Calculated properties

r2SCAN+U+rVV10 run on K2AgCuBr5 (space group Cmc21) finished: max. atomic-sphere spin moment m_s = 0.30 μB, energy by which the best altermagnetic configuration is favored over the best non-altermagnetic one = -4.3 meV per magnetic atom
r2SCAN+U run on RbNp₃O₉ (space group P1) finished: max. atomic-sphere spin moment m_s = 1.79 μB
r2SCAN+U run on NiPO₄ (nickel(III) phosphate) (space group P2₁/c) finished: max. atomic-sphere spin moment m_s = 2.00 μB, energy by which the best altermagnetic configuration is favored over the best non-altermagnetic one = -7.2 meV per magnetic atom
DFT (r2SCAN) run on Fe₅RhPt₄ (space group Pmmm) finished: max. atomic-sphere spin moment m_s = 3.34 μB
r2SCAN+U run on SrCuP₂O₇ (space group P2₁/c) finished: max. atomic-sphere spin moment m_s = 0.75 μB, average spin splitting in the highest 1 eV of occupied states = 0.010 eV, mean spin splitting ⟨ΔE_s⟩ of the empty bands (lowest 1 eV) = 0.00 eV
DFT (r2SCAN) run on Ti3ZnGa2 (space group P4/mmm) finished: max. atomic-sphere spin moment m_s = 0.83 μB
DFT (r2SCAN) run on Ba₃Cu₂Fe₂O₅Se₂ (space group I4/mmm) finished: max. atomic-sphere spin moment m_s = 3.59 μB
DFT (r2SCAN) run on Li₂NpSe₃ (space group Cmmm) finished: max. atomic-sphere spin moment m_s = 3.04 μB
DFT (r2SCAN) run on KSrCuF₆ (space group P312) finished: max. atomic-sphere spin moment m_s = 1.23 μB
DFT (r2SCAN) run on BaMg2F7 (space group Cmmm) finished: max. atomic-sphere spin moment m_s = 0.59 μB
DFT (r2SCAN) run on SrFe₂In₉ (space group P6/mmm) finished: max. atomic-sphere spin moment m_s = 2.31 μB
r2SCAN+U+rVV10 run on CsKMnCl₄ (space group P2₁/m) finished: max. atomic-sphere spin moment m_s = 4.27 μB